Computed values

At the HSE06 + SOC level, electrons as charge carriers in SnGeTe2 (Pm) shows a highest power factor over relaxation time (600 K) of 57 ×10¹⁰ W/(m K² s) and a highest power factor over relaxation time (900 K) of 120 ×10¹⁰ W/(m K² s). At the HSE06 + SOC level, mobile holes (h⁺) in AgAlSe2 (silver aluminum selenide) (P4_2/m) shows a highest power factor over relaxation time (300 K) of 7.6 ×10¹⁰ W/(m K² s), a highest power factor over relaxation time (600 K) of 18 ×10¹⁰ W/(m K² s) and a highest power factor over relaxation time (900 K) of 26 ×10¹⁰ W/(m K² s). At the r2SCAN + SOC level, electrons as charge carriers in SrP2 (strontium phosphide) (P2_1/c) (remark: The undoped crystal's own electrons and holes change the coefficient by 10 μV/K or more up to 10¹⁸ per cm³ at 900 K, and the second set's often at heavier doping and lower temperature too. Those values hang on the gap, and on giving electrons and holes the same relaxation time. r2SCAN usually makes a gap too narrow. HSE06 gives these bands a gap of 1.44 eV) shows a highest power factor over relaxation time (with a coefficient of at least 100 microvolt per K, 300 K) of 3.7 ×10¹⁰ W/(m K² s) and a highest power factor over relaxation time (with a coefficient of at least 100 microvolt per K, 600 K) of 17 ×10¹⁰ W/(m K² s). According to HSE06 + SOC, mobile holes (h⁺) in PdSO4 (C2/c) (remark: The holes are so heavy that they may hop rather than move in bands, which the calculation assumes) has a highest power factor over relaxation time (300 K) of 16 ×10¹⁰ W/(m K² s), a highest power factor over relaxation time (600 K) of 19 ×10¹⁰ W/(m K² s) and a highest power factor over relaxation time (900 K) of 18 ×10¹⁰ W/(m K² s). According to r2SCAN + SOC, electrons in MgSn2F6 (P21/c) has a highest power factor over relaxation time (300 K) of 8.6 ×10¹⁰ W/(m K² s), a highest power factor over relaxation time (600 K) of 23 ×10¹⁰ W/(m K² s) and a highest power factor over relaxation time (900 K) of 34 ×10¹⁰ W/(m K² s). At the HSE06 + SOC level, electrons as charge carriers in CaSnAs2O8 (C2/m) shows a highest power factor over relaxation time (300 K) of 2.8 ×10¹⁰ W/(m K² s), a highest power factor over relaxation time (600 K) of 7.8 ×10¹⁰ W/(m K² s) and a highest power factor over relaxation time (900 K) of 14 ×10¹⁰ W/(m K² s). At the r2SCAN + SOC level, mobile holes (h⁺) in Bi2S3O12 (R-3) (remark: The holes are so heavy that they may hop rather than move in bands, which the calculation assumes) shows a highest power factor over relaxation time (300 K) of 7.2 ×10¹⁰ W/(m K² s), a highest power factor over relaxation time (600 K) of 7.6 ×10¹⁰ W/(m K² s) and a highest power factor over relaxation time (900 K) of 8.5 ×10¹⁰ W/(m K² s). According to HSE06 + SOC, mobile holes (h⁺) in CsB3O5 (P2_12_12_1) (remark: The holes are so heavy that they may hop rather than move in bands, which the calculation assumes) has a highest power factor over relaxation time (300 K) of 6.7 ×10¹⁰ W/(m K² s), a highest power factor over relaxation time (600 K) of 8.3 ×10¹⁰ W/(m K² s) and a highest power factor over relaxation time (900 K) of 8.0 ×10¹⁰ W/(m K² s).